Simulation summary

With HSE06 with spin–orbit coupling, we obtain for electrons in C10H8CdN2O4S (P-421m) (remark: The electrons are so heavy that they may hop rather than move in bands, which the calculation assumes) a S (300 K, doping 1e+18 cm⁻³) of -722 μV K⁻¹, a S (300 K, doping 1e+19 cm⁻³) of -524 μV K⁻¹, a S (300 K, doping 1e+20 cm⁻³) of -326 μV K⁻¹ and a S (300 K, doping 1e+21 cm⁻³) of -126 μV K⁻¹. With r²SCAN+rVV10, we obtain for monoclinic C₁₂H₁₈ClNO₂ (P2₁) an electron effective mass along b of 1.5 m_0 and a me* along a of 1.6 m_0. Calculations on electrons in the conduction band of hexagonal lithium peroxide (Li₂O₂) (P6̄2m) with HSE06 with spin–orbit coupling yield a S (600 K, doping 1e+18 cm⁻³) of -749 μV K⁻¹, a S (600 K, doping 1e+19 cm⁻³) of -550 μV K⁻¹, a S (600 K, doping 1e+20 cm⁻³) of -354 μV K⁻¹ and a S (600 K, doping 1e+21 cm⁻³) of -175 μV K⁻¹. Calculations on rhombohedral Zr₃Rb₂OF₁₂ (R3̄m) with DFT (r2SCAN) yield an E_f of -3.89 eV per atom. Calculations on Cmcm NiB(010) on I213 Hg3S2Cl2(100) with r²SCAN+rVV10 (remark: this method failed a lab check: work of separation) yield an ideal work of separation (W_sep) of 0.97 J/m2. With r²SCAN+rVV10, we obtain for melt-quenched amorphous Ge₄₀S₆₀ (remark: a learned potential made the glass) a volumetric mass density of 3.140 g/cm^3, a modulus of elasticity of 25.517 GPa, a mean number of nearest neighbours of 2.753, a mean bond distance of 2.272 angstrom and an E_form of -0.247 eV per atom. Calculations on orthorhombic Hg₂MgSe₂S (Cmc2₁) with r²SCAN+rVV10 and r²SCAN yield a Frohlich constant for electrons of 0.573, a conduction-band polaron binding energy of 12 meV, a polaron-renormalized electron effective mass of 0.11 m_0, a dimensionless Fröhlich hole–phonon coupling constant of 1.36, an E_bind of the hole polaron of 28 meV and an average ħω_LO of 21 meV. With DFT (r2SCAN), we obtain for orthorhombic AgAu₂Sb (Pmc2₁) an E_f of 0.03 eV per atom. With DFT (r2SCAN), we obtain for Sc2Co5InSi2 (P4/mbm) an avg. Bader charge (Sc) of 1.60 e, an avg. Bader charge (Co) of -0.70 e, an avg. Bader charge (In) of 0.15 e and an avg. Bader charge (Si) of 0.07 e. Calculations on triclinic GaPdF₆ (P1̄) (at 600 K) with DFT (r2SCAN) yield a phonon frequency below which 50% of the heat is carried of 64 cm^-1 and a phonon frequency below which 90% of the heat is carried of 157 cm^-1. With DFT (r2SCAN), we obtain for tetragonal AuIrBa₄ (I4/mcm) an E_f of -0.39 eV per atom. With DFT (r2SCAN), we obtain for the (10-14) surface of B13C2 (R-3m) (ending in 3 B over 3 B and C) a vacuum work function of 4.73 eV.